| formula | symmetry | method | remark | result |
|---|---|---|---|---|
| Zn3RuOs2F18 (zinc ruthenium osmium fluoride) | P3 | DFT (PBEsol) | - | unit cell volume 312.2 Å³; number of atoms in the cell 24; volume per atom 13.01 Å³ |
| RhTa13O34 (rhodium tantalum oxide) | P1 | r2SCAN+rVV10 | - | volume of the conventional unit cell 563.0 Å³; number of formula units Z 1 |
| TiWN2 (titanium tungsten nitride) | P-6m2 | DFT (PBEsol) | - | volume of the conventional unit cell 38.60 Å³; number of formula units Z 1 |
| CaCuRhO4 | C2/c | r2SCAN+U | - | volume of the unit cell (28 atoms) 326.8 Å³ |
| BaNbBiO6 (barium niobium bismuth oxide) | P312 | PET-MAD-S 1.6+D3(BJ) (machine-learned potential) | - | unit cell volume (9 atoms) 147.8 Å³ |
| intermetallic HfTaCd | P4/nmm | MACE-MPA-0 (machine-learned potential) | doubtful: it relaxed to a cell whose proportions differ from the given one's by over 8% | cell volume 124.5 Å³; number of atoms in the cell 6 |
| Yb3InN2 | P63/mmc | PET-OMat-S (machine-learned potential) | doubtful: it relaxed to a cell whose proportions differ from the given one's by over 8% | unit cell volume (Z = 2) 212.6 Å³ |
| CrMo2O8 | P-3m1 | rev-vdW-DF2 | - | cell volume V (11 atoms) 160.4 Å³ |
| NaMo3S3 | C2/m | r2SCAN+rVV10 | - | cell volume (28 atoms) 563.9 Å³ |
| AcBO3 | R3m | DFT (r2SCAN) | - | cell volume (hexagonal axes, 15 atoms) 198.9 Å³ |
| CsFO5Ru2 | I41md | DFT (r2SCAN) | - | conventional cell volume 532.4 Å³; number of formula units Z 4 |
| Ba3ClO10P3 | Pca21 | DFT (r2SCAN) | - | conventional cell volume (68 atoms) 1146 Å³ |
| NaFeS2 | Cmce | DFT (r2SCAN) | - | cell volume (Z = 8) 724.5 Å³ |
| BrITi | P3m1 | r2SCAN+D4 | - | unit cell volume (3 atoms) 91.02 Å³ |
| Ag3GaIn2Pd3Pt3 | Cmm2 | hybrid DFT (HSE06) | - | unit-cell volume 393.4 Å³; number of atoms in the cell 24 |
| MnFe7C (manganese iron carbide) | I4mm | DFT (r2SCAN) | - | volume of the unit cell 204.1 Å³; number of atoms in the cell 18; volume per atom 11.34 Å³ |
| FeS2O6 | P-1 | r2SCAN+U | - | conventional cell volume (Z = 2) 259.6 Å³; volume per atom 14.42 Å³ |
| intermetallic La7YHf6 | Amm2 | DFT (PBEsol) | - | unit cell volume (28 atoms) 774.1 Å³ |
| ordered MgSe0.75Te0.25 | Cm | DFT (PBEsol) | - | cell volume V (16 atoms) 445.1 Å³; volume per atom 27.82 Å³ |
| Sr2BiGaO6 | I4/m | DFT (r2SCAN) | - | conventional cell volume (20 atoms) 260.0 Å³ |
| Cl2CsI4Nb | Cm | HSEsol | - | cell volume (Z = 2) 699.0 Å³ |
| Al4As2NP | P3m1 | GFN1-xTB (tight binding) | - | volume of the unit cell 154.2 Å³; number of formula units Z 1; volume per atom 19.27 Å³ |
| MnZnTe2 (manganese zinc telluride) | P-6m2 | MACE-MPA-0 (machine-learned potential) | - | unit-cell volume 119.3 Å³; number of atoms in the cell 4 |
| AsCe2Cl2I | P4mm | DFT (PBEsol) | - | volume of the conventional unit cell (6 atoms) 149.0 Å³; volume per atom 24.83 Å³ |
| HfZr3S8 (hafnium zirconium sulfide) | P-43m | DFT (PBEsol) | - | conventional cell volume 239.1 Å³; number of formula units Z 1 |
| TiRhAg2 | I4/mmm | DFT-LDA | - | unit cell volume 118.8 Å³; number of formula units Z 2 |
| BaSr3Cu2O6 | C2 | DFT (r2SCAN) | - | unit cell volume 365.0 Å³; number of formula units Z 2 |
| zinc-blende AlP | F-43m | r2SCAN+D3(BJ) | - | unit cell volume 162.7 Å³; number of formula units Z 4 |
| MoV3O8 | Cm | DFT (r2SCAN) | - | cell volume 284.3 Å³; number of atoms in the cell 24; volume per atom 11.85 Å³ |
| rock-salt AgBr | - | PW91 | - | unit-cell volume (Z = 4) 199.8 Å³ |
| F8H2Na2Rh | C2/m | DFT (r2SCAN) | - | conventional cell volume 292.0 Å³; number of atoms in the cell 26; volume per atom 11.23 Å³ |
| SnZn4S5 (tin zinc sulfide) | Imm2 | DFT (r2SCAN) | - | conventional cell volume (Z = 2) 434.5 Å³; volume per atom 21.73 Å³ |